InGaZnO4 (P2/m), N on O's site next to a vacancy of Zn, an ordered alloy by DFT-HSE06 (remark: the host may rearrange around N_O–v_Zn(+1); N_O–v_Zn can rearrange into a lower defect; the host may rearrange around v_Zn(+1); a lower state of v_Zn(+1) may be missing) -> binding energy Eb for N_O× + V_Zn• ⇌ (N_O–V_Zn)• (> 0 is attractive) 3.25 eV
monoclinic HfO2 (P21/c), Al on Hf's site next to La on Hf's site by DFT-HSE06 (remark: the host may rearrange around Al_Hf–La_Hf(+1); a lower state of Al_Hf–La_Hf(+1) may be missing; the host may rearrange around Al_Hf(+1); the host may rearrange around La_Hf(+2)) -> binding energy Eb for Fermi level at the host's own trapped hole's level (> 0 is attractive) 1.56 eV
β-Ga2O3 (C2/m), Be on Ga's site next to Ge on Ga's site by DFT-r2SCAN -> binding energy Eb for Be_Ga× + Ge_Ga• ⇌ (Be_Ga–Ge_Ga)• (> 0 is attractive) 0.10 eV, binding energy Eb for Be_Ga′ + Ge_Ga• ⇌ (Be_Ga–Ge_Ga)× (> 0 is attractive) 0.44 eV
monoclinic ZrO2 (P21/c, No. 14), Cl–N complex (Cl_O–N_O) by DFT-HSE06 (remark: Cl_O–N_O(+6) may not be converged) -> binding energy Eb for Cl_O• + N_O••••• ⇌ (Cl_O–N_O)•••••• (> 0 is attractive) 0.05 eV
anatase TiO2, F–vacancy complex (F_O–V_Ti) by DFT-HSE06 (remark: the host may rearrange around F_O–v_Ti(+2); the host may rearrange around v_Ti(0)) -> binding energy Eb for Fermi level at the host's own trapped hole's level (> 0 is attractive) 0.80 eV
wurtzite AlN, O–N complex (O_N–N_i) by DFT-r2SCAN (remark: O_N–N_i(-2) has rearranged away from the named sites) -> binding energy Eb for O_N• + N_i′′′ ⇌ (O_N–N_i)′′ (> 0 is attractive) 4.65 eV